Calculated properties

Hf4BC3 [#221] / MS2 / cell volume (Z = 1): 100.8 Å³ / volume per atom: 12.59 Å³
SnSiGe2 [R3m] / GGA-PBEsol / unit cell volume (hexagonal axes): 298.0 Å³ / number of formula units Z: 3
Li4Ca3V2N6 [#12] / r²SCAN / unit cell volume: 352.8 Å³ / number of atoms in the cell: 30
Au8Ag3 [#12] / r²SCAN / unit cell volume: 384.1 Å³ / number of atoms in the cell: 22 / volume per atom: 17.46 Å³
ScAl5N6 [#156] / r²SCAN / volume of the conventional unit cell: 132.4 Å³ / number of atoms in the cell: 12 / volume per atom: 11.03 Å³
FeCoGeSi [#4] / rSCAN / volume of the conventional unit cell (Z = 2): 91.87 Å³ / volume per atom: 11.48 Å³
CdZnSn2O6 [#146] / GGA-PBEsol / cell volume V (hexagonal axes): 364.2 Å³ / number of formula units Z: 3 / volume per atom: 12.14 Å³
Pd3CuZn5 [I4mm] / r²SCAN / unit cell volume (18 atoms): 245.5 Å³
Ta5C6 [#193] / SevenNet-0 (machine-learned potential) / unit cell volume (Z = 2): 265.2 Å³
InAlGe [#194] / GGA-PBEsol / unit cell volume: 132.3 Å³ / number of atoms in the cell: 6 / volume per atom: 22.05 Å³
K2NaIF2 [P4/mmm] / r²SCAN / conventional cell volume: 138.7 Å³ / number of atoms in the cell: 6 / volume per atom: 23.11 Å³
Sc2AlN3 [#164] / SevenNet-l3i5 (machine-learned potential) / volume of the unit cell (Z = 1): 62.71 Å³
SrCu2SbF8 [#2] / SevenNet-l3i5 (machine-learned potential) / unit cell volume: 175.7 Å³ / number of formula units Z: 1
ordered Zn0.6Hg0.4Te [#160] / PBEsol+D3(BJ) / conventional cell volume (hexagonal axes): 882.2 Å³ / number of atoms in the cell: 30 / volume per atom: 29.41 Å³
K2Co(SeO3)2 [C2/m] / r2SCAN+U / unit-cell volume: 374.2 Å³ / number of atoms in the cell: 22
Sm2Ti2O5S2 [I4/mmm] / r2SCAN+rVV10 / volume of the conventional unit cell: 334.8 Å³ / number of formula units Z: 2
ordered Cd0.5Hg0.5C2N2SeS [#5] / GGA-PBEsol / conventional cell volume (28 atoms): 630.8 Å³
Hf2RuZn [#123] / r2SCAN+SOC / unit cell volume (Z = 1): 69.10 Å³ / volume per atom: 17.27 Å³
half-Heusler LiZnN / B3LYP / cell volume V: 118.9 Å³ / number of formula units Z: 4
TiFeP [P-62m] / PET-OMat-S (machine-learned potential) / cell volume (Z = 3): 110.2 Å³
SrAuSn2 [#63] / r²SCAN / unit cell volume: 443.0 Å³ / number of formula units Z: 4
AuScS2 [#166] / GGA-PBEsol / unit cell volume (hexagonal axes, Z = 3): 264.2 Å³ / volume per atom: 22.02 Å³
KFe2As2 [I4/mmm] / r²SCAN / volume of the conventional unit cell: 216.7 Å³ / number of formula units Z: 2
Pb2CdNSb [#123] / OFR2 / unit-cell volume: 117.9 Å³ / number of formula units Z: 1